Computed values

DFT-r2SCAN predicts that tetragonal ThNi2Si2 (space group I4/mmm) has a volume of the conventional unit cell of 157.7 Å³ and a number of atoms in the cell of 10. r²SCAN+SOC predicts that tetragonal CuNb2Sb3 (space group P-4m2) has a unit cell volume (Z = 1) of 119.0 Å³.